DFT results

NbIr3Si4 in R3, no. 146
functional: MACE-MPA-0 (machine-learned potential)
unit cell volume (hexagonal axes): 332.1 Å³
number of formula units Z: 3
volume per atom: 13.84 Å³

CuAgCdSnSTe3 in P1, no. 1
functional: LDA
unit cell volume: 224.5 Å³
number of formula units Z: 1
volume per atom: 28.07 Å³